According to SevenNet-0 (machine-learned potential), Ti₂InN (No. 194) has a volume of the conventional unit cell (8 atoms) of 116.6 Å³.

At the PBE+D3 level, Li₂CuGe (No. 216) shows a unit-cell volume of 202.5 Å³ and a number of formula units Z of 4.

At the SevenNet-0 (machine-learned potential) level, ilmenite-type zinc metagermanate shows a volume of the conventional unit cell (hexagonal axes, Z = 6) of 310.5 Å³ and a volume per atom of 10.35 Å³.

At the PBEsol level, Si₃GeC₆ (No. 8) shows a unit-cell volume of 197.2 Å³, a number of formula units Z of 2 and a volume per atom of 9.860 Å³.

According to r2SCAN, Al₂Te₃Se₂ (No. 8) has a conventional cell volume (Z = 2) of 425.5 Å³.

According to BEEF-vdW, Ru₂Rh₃Pt₂ (No. 12) has a volume of the conventional unit cell (Z = 2) of 204.3 Å³.

According to HSE06, RbScHfO4 (C2/m) has a unit cell volume of 422.0 Å³ and a number of formula units Z of 4.

According to r2SCAN, Pa₃O₈ (No. 189) has a unit cell volume of 173.4 Å³ and a number of atoms in the cell of 11.

According to PBEsol, orthorhombic palladium monosilicide has a unit-cell volume of 116.2 Å³ and a number of formula units Z of 4.

According to PBE, Zr₃WMo₂N₆ (No. 156) has a unit-cell volume of 135.3 Å³, a number of atoms in the cell of 12 and a volume per atom of 11.28 Å³.

At the rev-vdW-DF2 level, Sn2ZnO3 (Cmme) shows a volume of the conventional unit cell (Z = 4) of 433.5 Å³.

According to HISS+SOC, CdIn2SiAs4 (I-42m) has a volume of the unit cell of 410.8 Å³ and a number of formula units Z of 2.

According to MACE-MPA-0 (machine-learned potential), D03 triiron aluminide has a unit cell volume of 193.0 Å³ and a number of formula units Z of 4.

According to PBEsol, sodium disulfide (NaS) (No. 64) has a cell volume V of 349.9 Å³, a number of atoms in the cell of 16 and a volume per atom of 21.87 Å³.

At the r2SCAN level, potassium hexafluorogallate (K₃GaF₆) (No. 225) shows a cell volume of 657.6 Å³, a number of atoms in the cell of 40 and a volume per atom of 16.44 Å³.

According to r2SCAN, Ba₂Ru₇O₁₈ (No. 2) has a cell volume (Z = 1) of 326.4 Å³.

At the PBEsol level, potassium tetrabromopalladate(II) (K₂PdBr₄) (No. 123) shows a unit cell volume (Z = 1) of 231.9 Å³.

According to LDA, Cd3BN3 (P4/mmm) has a cell volume of 88.90 Å³, a number of formula units Z of 1 and a volume per atom of 12.70 Å³.

According to PBEsol, NbCoIrSi₂ (No. 119) has a cell volume V of 137.1 Å³, a number of atoms in the cell of 10 and a volume per atom of 13.71 Å³.

According to PBEsol, AlN (F-43m) has a unit cell volume (Z = 4) of 84.02 Å³.

At the HSE06 level, CuPt₂TiO₇ (No. 2) shows a cell volume V (Z = 2) of 235.4 Å³.

According to SevenNet-0 (machine-learned potential), Mo₃GaC₂ (No. 194) has a unit-cell volume of 149.5 Å³ and a number of formula units Z of 2.

According to r2SCAN+U, MgFeO2 (P21/c) has a unit-cell volume of 156.8 Å³ and a number of atoms in the cell of 16.

According to PET-MAD-S 1.6 (machine-learned potential), Ag₂CuSn (No. 187) has a cell volume V of 144.3 Å³ and a number of formula units Z of 2.